Calculated properties

At the r2SCAN level, orthorhombic WLaO<sub>4</sub>Cl (Pnma, No. 62) shows a K/G of 2.99, a longitudinal speed of sound of 4.18 km/s, a sound velocity v<sub>T</sub> (shear mode) of 2.01 km/s, an average elastic wave velocity v<sub>m</sub> of 2.26 km/s, a Debye characteristic temperature of 267 K and a κ<sub>ph</sub>,min of 0.72 W/mK. According to r2SCAN, orthorhombic GaCo<sub>2</sub>Gd<sub>6</sub> (Immm, No. 71) (remark: metallic, and in good metals electrons carry most of the heat) has a K/G of 2.05, a longitudinal speed of sound of 3.16 km/s, a sound velocity v<sub>T</sub> (shear mode) of 1.72 km/s, an average elastic wave velocity v<sub>m</sub> of 1.92 km/s, a Debye characteristic temperature of 194 K and a κ<sub>ph</sub>,min of 0.43 W/mK. According to r2SCAN, rhombohedral Rh<sub>8</sub>ScCa<sub>3</sub> (R3m, No. 160) (remark: metallic, and in good metals electrons carry most of the heat) has a K/G of 2.69, a longitudinal speed of sound of 5.29 km/s, a sound velocity v<sub>T</sub> (shear mode) of 2.63 km/s, an average elastic wave velocity v<sub>m</sub> of 2.96 km/s, a Debye characteristic temperature of 341 K and a κ<sub>ph</sub>,min of 0.88 W/mK. According to r2SCAN, tetragonal Rh<sub>5</sub>CrMg<sub>4</sub> (P4/mmm, No. 123) (remark: metallic, and in good metals electrons carry most of the heat) has a K/G of 1.99, a longitudinal speed of sound of 5.51 km/s, a sound velocity v<sub>T</sub> (shear mode) of 3.02 km/s, an average elastic wave velocity v<sub>m</sub> of 3.37 km/s, a Debye characteristic temperature of 411 K and a κ<sub>ph</sub>,min of 1.1 W/mK. According to r2SCAN, RhPSe (P21/c) has a K/G of 1.67, a longitudinal speed of sound of 6.17 km/s, a sound velocity v<sub>T</sub> (shear mode) of 3.56 km/s, an average elastic wave velocity v<sub>m</sub> of 3.95 km/s, a Debye characteristic temperature of 457 K and a κ<sub>ph</sub>,min of 1.1 W/mK. At the r2SCAN level, TiFeIr6 (P4/mmm) (remark: metallic, and in good metals electrons carry most of the heat) shows a K/G of 1.81, a longitudinal speed of sound of 5.43 km/s, a sound velocity v<sub>T</sub> (shear mode) of 3.06 km/s, an average elastic wave velocity v<sub>m</sub> of 3.40 km/s, a Debye characteristic temperature of 420 K and a κ<sub>ph</sub>,min of 1.1 W/mK. According to r2SCAN, monoclinic PrSbO<sub>4</sub> (P2<sub>1</sub>/c, No. 14) has a K/G of 3.76, a longitudinal speed of sound of 5.60 km/s, a sound velocity v<sub>T</sub> (shear mode) of 2.48 km/s, an average elastic wave velocity v<sub>m</sub> of 2.80 km/s, a Debye characteristic temperature of 350 K and a κ<sub>ph</sub>,min of 1.0 W/mK. According to r2SCAN+rVV10, monoclinic HgAsF<sub>7</sub> (P2<sub>1</sub>/c, No. 14) has a K/G of 3.25, a longitudinal speed of sound of 2.13 km/s, a sound velocity v<sub>T</sub> (shear mode) of 1.00 km/s, an average elastic wave velocity v<sub>m</sub> of 1.12 km/s, a Debye characteristic temperature of 139 K and a κ<sub>ph</sub>,min of 0.40 W/mK.